First-principles data

Crystal  Space group  Theory  Result
Sn3C2Ge  P3m1  r2SCAN  conventional cell volume 119.2 Å³; number of atoms in the cell 6
GeSiO4  No. 216  PBEsol  conventional cell volume 454.5 Å³; number of formula units Z 4; volume per atom 18.94 Å³
K8SnPbI12  No. 10  PBEsol  conventional cell volume 888.7 Å³; number of formula units Z 1
KAlO2  Pna21  MACE-MPA-0 (machine-learned potential)  conventional cell volume 243.2 Å³; number of formula units Z 4
HfTiSe4  P2/m  LDA  conventional cell volume 129.0 Å³; number of formula units Z 1
HfBe  No. 65  PET-OMAD-S (machine-learned potential)  conventional cell volume (Z = 2) 59.18 Å³
CuTe5  No. 65  r2SCAN  conventional cell volume 369.4 Å³; number of formula units Z 2; volume per atom 30.78 Å³
Mn3Co4Ga  No. 139  r2SCAN  conventional cell volume 182.9 Å³; number of formula units Z 2; volume per atom 11.43 Å³